Calculations on Ca2Pt4GaGe3 in P-4m2, #115 with r2SCAN yield a 5d-projected electron count per Pt site in the occupied bands of 9.1, a centre of gravity of the occupied Pt 5d states with respect to the Fermi energy of -3.92 eV, a 4s-projected electron count per Ga site in the occupied bands of 1.3, a centre of gravity of the occupied Ga 4s states with respect to the Fermi energy of -6.82 eV, a 4p-projected electron count per Ga site in the occupied bands of 2.3 and a centre of gravity of the occupied Ga 4p states with respect to the Fermi energy of -3.75 eV. Calculations on La3Ga8Al3 in Immm, #71 with r2SCAN yield a 4p-projected electron count per Ga site in the occupied bands of 2.0, a centre of gravity of the occupied Ga 4p states with respect to the Fermi energy of -3.49 eV, a 3p-projected electron count per Al site in the occupied bands of 1.9 and a centre of gravity of the occupied Al 3p states with respect to the Fermi energy of -3.71 eV. With r²SCAN+rVV10, we obtain for RbLa3Te4 in P63/mmc, #194 a net magnetization of 0.00 μ_B/atom. Calculations on Rb3KTh2Te6 in C2/m with r²SCAN+rVV10 yield a minimum thorium–tellurium bond distance d_min of 2.97 angstrom, a minimum potassium–tellurium bond distance d_min of 3.43 angstrom and a minimum rubidium–tellurium bond distance d_min of 3.52 angstrom. With r2SCAN, we obtain for Y5ScZn4 in Pmmm, #47 a G-modulus of 36.6 GPa, a tensile modulus of 91.1 GPa, a Poisson's ratio (μ) of 0.24, a crystal density of 5.18 g/cm3, a bulk modulus of 59.4 GPa and a universal anisotropy of 0.55. Calculations on Nb2MoO6 in P-31m, #162 with HSE06 yield a calculated energy gap of 0.88 eV. Calculations on trigonal ZrTe2(0001) on an orthorhombic Zn2SnO4(011) [spinel (111)] substrate, lattice match 2 with r²SCAN+rVV10 (remark: this method failed a lab check: work of separation) yield a work of separation of 0.319 J/m^2. Calculations on SnSc2Te4 in R-3m, #166 with r²SCAN+rVV10 yield a crystal density of 5.550 g/cm3, a mean nearest-neighbor separation of 2.952 angstrom, a unit-cell parameter a of 4.223 angstrom, a cell length c of 41.79 angstrom and an average distance from the Sc site to its 6 nearest neighbors of 2.960 angstrom. With r2SCAN, we obtain for Hf4Al3C6 in P63/mmc a heat of formation of -0.77 eV per atom. With HSE06, we obtain for CoPdAu2Ni3 in Imm2, #44 (remark: doubtful: it includes the strain energy of another functional's geometry) an energy of mixing ΔE_mix (reference states: CoPd3Ni3 and CoAu3Ni3, both in space group Imm2) of 18.94 meV/atom. Calculations on C13H14N2O3 in P-1, #2 with r²SCAN+rVV10 yield a 2p-projected electron count per C site in the occupied bands of 2.7, a C 2p-band center vs. VBM (occupied states) of -5.83 eV, a 1s-projected electron count per H site in the occupied bands of 0.7, a H 1s-band center vs. VBM (occupied states) of -6.27 eV, a 2p-projected electron count per O site in the occupied bands of 4.3 and an O 2p-band center vs. VBM (occupied states) of -5.02 eV. With r²SCAN+rVV10, we obtain for CdZn4Te4Se(010) surface in Imm2, #44 (Te termination above Zn and CdSe, from the bulk band edges) a surface ionization energy of 5.46 eV. Calculations on B2 rhodium aluminide(111) surface in Pm-3m, #221 (Rh termination above Al) with r2SCAN yield a WF of 4.60 eV. With r²SCAN with HSE06 band edges, we obtain for N vacancy in La5O2NS4 in C2/m (remark: further charges may be stable) a trap level Et − Ev (3+/2+) of 1.05 eV, a trap depth Ec − Et (3+/2+) of 1.22 eV, a trap level Et − Ev (2+/+) of 1.98 eV and a trap depth Ec − Et (2+/+) of 0.29 eV. Calculations on Ag2V2O7 in C2/m, #12 with r2SCAN yield a hole effective mass at 10° from the a* axis of 1.3 m₀, a hole effective mass at 10° from the c axis of 3.7 m₀ and an effective hole mass parallel to b of 4.8 m₀. Calculations on ZrInBi in I4/mmm, #139 with r²SCAN+rVV10 yield a small-sphere absorption in water over the 400–700 nm range of 12 μm²/μm³ and a small-sphere absorption in water over the 700–1350 nm range of 4.9 μm²/μm³.